First-principles data

| crystal | space group | method | result |
|---|---|---|---|
| Li₂EuGeS₄ | I4̄2m | DFT-r2SCAN | unit cell volume (16 atoms) 328.8 Å³ |
| magnesium cadmium sulfide MgCdS₂ | P3m1 | vdW-DF | unit cell volume (4 atoms) 101.5 Å³; volume per atom 25.39 Å³ |
| Na₂CdSnSeS₃ | P1 | MACE-MPA-0 (machine-learned potential) | conventional cell volume 229.0 Å³; number of formula units Z 1 |
| potassium copper vanadium sulfide K₂CuVS₄ | Fddd | DFT-r2SCAN | unit-cell volume (64 atoms) 1594 Å³ |
| intermetallic CuAu₅ | Cmmm | PET-OMat-S (machine-learned potential) | unit cell volume 204.0 Å³; number of atoms in the cell 12 |
| In₂Al₂As₃P | Pm | DFT-r2SCAN | unit cell volume 198.3 Å³; number of formula units Z 1 |
| lutetium scandium aluminum oxide LuScAl₂O₆ | Pmn2₁ | DFT-r2SCAN | volume of the conventional unit cell (Z = 2) 192.2 Å³ |
| intermetallic TiCo₂Al₂ | I4/mmm | EAM (force field) | volume of the unit cell (10 atoms) 144.4 Å³ |
| Hf₃MoC₂N₂ | C2 | DFT-r2SCAN | unit cell volume 185.2 Å³; number of formula units Z 2 |
| wurtzite CdTe | P63mc | DFT-r2SCAN | volume of the conventional unit cell 141.1 Å³; number of atoms in the cell 4 |
| beryllium zinc mercury sulfide Be₂ZnHgS₄ | Pm | PBEsol+D3 | unit cell volume 138.8 Å³; number of atoms in the cell 8 |
| NbMoCo6 | P-6m2 | DFT-r2SCAN | unit-cell volume 91.23 Å³; number of formula units Z 1 |
| plattnerite (PbO₂) | - | PET-OMat (a learned potential that was trained on PBE), at its own relaxed structure and not DFT's | unit-cell volume (Z = 2) 89.10 Å³ |
| Rb₂GeF₆ | P3̄m1 | DFT-r2SCAN | unit cell volume (Z = 1) 140.5 Å³; volume per atom 15.61 Å³ |
| MgSnP2 | I-42d | DFT-PBE | unit cell volume 408.6 Å³; number of formula units Z 4 |
| cotunnite HfO₂ | Pnma | HISS | cell volume (12 atoms) 117.7 Å³ |